With r2SCAN+rVV10, we obtain for W2CoPtSi2 in R-3m a unit cell volume (hexagonal axes, Z = 3) of 287.2 Å³.

With MACE-MPA-0+D3(BJ) (machine-learned potential), we obtain for magnesium zinc oxide (MgZn4O5) in No. 160 a unit cell volume (hexagonal axes, 30 atoms) of 363.3 Å³.

With GGA-PBE, we obtain for tin lead selenide (SnPb3Se4) in No. 221 a unit cell volume (Z = 1) of 235.4 Å³.

Calculations on RhPt3 in R-3m with r²SCAN yield a unit cell volume (hexagonal axes, 12 atoms) of 179.0 Å³ and a volume per atom of 14.92 Å³.

Calculations on intermetallic Mg5In6Al in No. 71 with GGA-PBEsol yield a unit cell volume of 533.5 Å³ and a number of formula units Z of 2.

With GGA-PBEsol, we obtain for hafnium zirconium nitride (HfZrN2) in No. 194 a unit cell volume (8 atoms) of 92.70 Å³.

With DFT-LDA, we obtain for CuO in Fm-3m a unit cell volume (8 atoms) of 70.15 Å³.

With GGA-PBEsol, we obtain for copper mercury gallium selenide (CuHg2GaSe4) in No. 8 a unit cell volume (Z = 2) of 401.7 Å³.